Simulation summary

## Ba3Ag4 (Immm)
r²SCAN+rVV10 results
total magnetic moment: 0.00 μB/formula unit

## Sc2V3Sb4 (Cm)
r²SCAN+rVV10 results
net moment: 0.21 μB/formula unit

## Lu5Cu4Zr10N20 (C2/m)
r2SCAN results
remark: the magnetic order is undecided
magnetic moment: 0.57 μB/formula unit

## Cu2AlO2(BO3) ludwigite
HSE06 results
net magnetic moment: 0.00 μB per formula unit

## La2MnRh2 (Immm)
PBEsol results
remark: other calculations of this phase find no net moment
net moment: 3.41 μB/formula unit

## Sc2AlSi2 (P4/mbm)
r2SCAN results
magnetic moment: 0.00 μB per formula unit

## dicopper sulfate (Cu2SO4) (Fddd)
r²SCAN+D4 results
total spin moment per formula unit: 0.00 μB

## CsV2Cl6 (C2/m)
r²SCAN+U+rVV10 results
magnetic moment: 5.00 μB/formula unit

## TbPdAl (P-62m)
r2SCAN results
remark: 4f moments left out
magnetic moment: 0.00 μB/formula unit

## NbCo3 (Pmmn)
PBEsol results
remark: doubtful; another spin order may be lower
total spin moment per formula unit: 1.51 μB

## Cu4Hf3O8 (R-3m)
r2SCAN results
total spin moment: 0.00 μB/formula unit

## Ta4OsFe2Ir (R-3m)
r2SCAN results
remark: another spin order may be lower
total spin moment: 4.04 μB/formula unit